Simulation summary

Y2ScRh3Ni3In3 (Imm2, No. 44) by SevenNet-l3i5 (machine-learned potential) => volume of the conventional unit cell 420.9 Å³, number of atoms in the cell 24
Ti3Ni4 (I4/mmm, No. 139) by HSE => volume of the conventional unit cell (Z = 2) 181.2 Å³, volume per atom 12.95 Å³
CdMn3Br8 (R-3m) by r2SCAN+U+rVV10 => volume of the conventional unit cell (hexagonal axes) 988.6 Å³, number of formula units Z 3
BiAs3O9 (P-3m1) by r²SCAN => volume of the conventional unit cell 316.2 Å³, number of formula units Z 2, volume per atom 12.16 Å³